| formula | space group | theory | result |
|---|---|---|---|
| RbMg4P2Bi | R-3m | DFT (PBEsol) | unit cell volume (hexagonal axes, 24 atoms) 638.5 Å³ |
| Cs4F11Ni2Rb3 | No. 139 | r²SCAN+U | cell volume 791.6 Å³; number of formula units Z 2 |
| B2NP | P-6m2 | DFT-LDA | cell volume V (4 atoms) 47.12 Å³ |
| AlCl6La | No. 225 | LAK | cell volume V (32 atoms) 1066 Å³ |
| Al4As3N | No. 38 | PET-OMAD-S (machine-learned potential) | unit cell volume 306.7 Å³; number of atoms in the cell 16; volume per atom 19.17 Å³ |
| PS2 | No. 4 | r²SCAN+rVV10 | unit cell volume (24 atoms) 534.0 Å³; volume per atom 22.25 Å³ |
| Au2GaLaMg | No. 119 | r2SCAN meta-GGA | unit cell volume (Z = 2) 219.3 Å³ |
| AsCa4OSb | No. 107 | r2SCAN meta-GGA | cell volume (14 atoms) 340.2 Å³ |
| Chevrel phase LiMo6Se8 | - | r2SCAN meta-GGA | unit cell volume (hexagonal axes) 941.4 Å³; number of atoms in the cell 45 |
| CuO5Sr3Zn | No. 44 | vdW-DF2 | unit cell volume (Z = 2) 308.8 Å³ |
| BiRh2SbZr2 | No. 115 | DFT (PBEsol) | unit cell volume 125.3 Å³; number of atoms in the cell 6 |
| α-cristobalite silicon(IV) oxide | - | DFT-LDA | volume of the unit cell (Z = 4) 166.0 Å³ |
| C8H8ClN3S | No. 2 | r²SCAN+rVV10 | unit cell volume (Z = 2) 452.8 Å³ |
| Tm7ScTa8C16 | P-1 | r2SCAN meta-GGA | unit cell volume 403.2 Å³; number of formula units Z 1; volume per atom 12.60 Å³ |
| L12 Pd3Sn | Pm-3m | r2SCAN meta-GGA | cell volume (Z = 1) 64.56 Å³; volume per atom 16.14 Å³ |
| BrRbTe2Th | No. 11 | r²SCAN+rVV10 | conventional cell volume 413.9 Å³; number of atoms in the cell 10; volume per atom 41.39 Å³ |